When Y3Mg3Pt2Cu [P-62m] is calculated with r²SCAN, the electron phonon coupling lambda is 0.45, the three lowest branches share of lambda is 22 %, the superconducting temperature is 0.45 K, the superconducting temperature anisotropic is 0.48 K, the superconducting temperature by McMillan's formula is 0.53 K and the superconducting temperature by Allen and Dynes formula is 0.53 K. When Ir2CaSi2 [I4/mmm, #139] is calculated with r²SCAN, the electron phonon coupling lambda is 0.21, the three lowest branches share of lambda is 27 %, the superconducting temperature is 0.00 K, the superconducting temperature anisotropic is 0.00 K, the Sommerfeld coefficient with phonon enhancement is 3.6 mJ/(K² mol of formula units) and the states of both spins at Fermi level is 0.25 per eV per atom.